Calculated properties

r2SCAN with HSE06's shift predicts that HfO$_2$-La$_2$O$_3$-Ta$_2$O$_5$ glass (molar ratio 71:16.1:12.9) (remark: a learned potential made the glass) has a computed E$_g$ (Tauc) of 5.068 eV and an optical constant n at 633 nm of 2.093.

PET-OMat-S (machine-learned potential) predicts that intermetallic Mg$_2$Sc$_2$Mn (No. 139) (remark: without LO-TO splitting) has a highest optical phonon frequency at Γ of 236 cm^-1.